Computed values

r2SCAN+rVV10 run on Rb2Cu2MnTe4 in C2/m finished: total spin moment = 3.68 μB per formula unit
r2SCAN run on LaIr2In2 in P4/nmm finished: total spin moment = 0.00 μB/formula unit
PBE run on Hf4Ni7Sn6 in Im-3m finished: magnetic moment per formula unit = 0.00 μB
r2SCAN run on Sc3S in Cmcm (remark: the magnetic order is undecided) finished: magnetic moment per formula unit = 0.00 μB
r2SCAN run on FeCo2Ni3Pt3 in Imm2 finished: magnetic moment per formula unit = 10.22 μB
r2SCAN+rVV10 run on silver aluminium sulfide in R3m finished: net magnetic moment per formula unit = 0.00 μB
r2SCAN+U run on LiUF4 in C2/c finished: total spin moment = 0.00 μB per formula unit
r2SCAN run on ThMg27B56 in P6/m finished: magnetic moment = 0.00 μB/formula unit
revTPSS run on Mo4Al3Ge5 in P1 finished: total spin moment = 0.00 μB/formula unit
PBEsol run on Eu2NiCuAl4 in Pm (remark: another spin order may be lower) finished: magnetic moment per formula unit = 14.03 μB
r2SCAN+U+rVV10 run on vanadium diiodide in Pnnm finished: total spin moment per formula unit = 3.0 μB
r2SCAN run on Dy2TeS2 in Immm (remark: 4f moments left out) finished: net moment = 0.00 μB/formula unit